Calculated properties

Sn2NaSbS4 (space group Cm, No. 8)
functional: r2SCAN+rVV10
total magnetic moment: 0.00 μB per formula unit

GaPtU (space group P-62m, No. 189)
functional: r2SCAN
total magnetic moment: 0.00 μB per formula unit